First-principles data

Q: What does DFT-r2SCAN give for Sr3BiMn2Ti2O12 (space group Cc)?
A: The lead of the best altermagnetic order over the best other is -62.4 meV per magnetic atom.

Task: estimate the DFT-HSE06 result for double perovskite Ba2MnMoO6.
Answer: calculated least direct gap 2.38 eV

Q: What does DFT-r2SCAN give for a B–F defect pair (B_Ga–F_N) in wurtzite gallium nitride?
A: The metastable transition level above valence band (+1/0) is 1.60 eV.

Q: What does DFT-r2SCAN give for intermetallic ScNbCu (space group P4/nmm)?
A: The unscreened plasma energy of free electrons is 4.18 eV, the least unscreened plasma energy over polarisations is 3.45 eV, the lowest plasmon is 13.75 eV, the sunlight absorbed by an opaque piece is 42 %, the daylight through a 10 nm film is 22 % and the width of hyperbolic range is 0.00 eV.

Task: estimate the DFT-r2SCAN result for Zn3SnGeTe5 (space group R3m).
Answer: calculated Kane energy of the transition across the least direct gap 2.74 eV

Q: What does r2SCAN+rVV10 with HSE06 band edges give for Fm-3m Ca(110) on F-43m Li2AgSb(110) (remark: this method failed a lab check: a barrier's change between two metals on one substrate)?
A: The electron barrier is 0.793 eV and the hole barrier is -0.128 eV.

Task: estimate the DFT-r2SCAN result for SrIn2GeSi (space group P3m1).
Answer: electrons per atom (filled shells, In 5s) 1.0, band centre from the Fermi level (filled shells, In 5s) -6.34 eV, electrons per atom (filled shells, In 5p) 1.9, band centre from the Fermi level (filled shells, In 5p) -4.21 eV, electrons per atom (filled shells, Ge 4s) 1.4 and band centre from the Fermi level (filled shells, Ge 4s) -8.40 eV

Q: What does PET-MAD-S 1.6 (machine-learned potential) give for ordered SnS1.5Se0.5 (space group Ima2) (under biaxial strain of -2% in the (001) plane)?
A: The mean lattice thermal conductivity at 300 K is 5.565 W/(m K) and the mean lattice thermal conductivity at 300 K with a single isotope of each element is 5.672 W/(m K).

Q: What does r2SCAN+U give for FeNbO4 (space group I41md)?
A: The density is 5.28 g/cm³ and the energy above competing phases is 32 meV/atom.

Task: estimate the r2SCAN+rVV10 result for C10H2Ag4O8 (space group P21/c).
Answer: distance to the next valence band 0.09 eV

Task: estimate the DFT-r2SCAN result for intermetallic CoNiIr (space group Imm2).
Answer: permittivity at 633 nm (ε1) -13 and permittivity at 633 nm (ε2) 30

Q: What does r2SCAN+rVV10 give for Fm-3m Pt(100) on P4/mmm TiAl(001), fit 4?
A: The work of separation is 6.39 J/m², the shortest distance across is 2.41 Å and the contact potential is 1.12 eV.

Task: estimate the DFT-HSE06 result for ordered Mg0.5Hg0.5PbAs2 (space group I-4) (at the lattice parameters of MgHgSn2As4).
Answer: calculated band gap 0.00 eV

Q: What does DFT-r2SCAN give for the (011) surface of B-type AlP3O9 (space group P21/c) (ending in AlO3 over P)?
A: The surface energy is 0.84 J/m2.

Task: estimate the DFT-r2SCAN result for barium manganese nitride (Ba5MnN5) (space group C2/m).
Answer: distance to the next valence band of its spin 0.03 eV

Q: What does r2SCAN+rVV10 give for Cd(BF4)I (space group C2/m)?
A: The field gradient Vzz (I) is -47.1 ×10²¹ V/m², the field gradient's asymmetry (I) is 0.31, the quadrupole coupling size (I) is 784 MHz and the highest NQR line (I) is 231 MHz.